At the LDA level, Ga4NP2As (space group R3m) shows a cell volume (hexagonal axes) of 434.9 Å³ and a number of formula units Z of 3.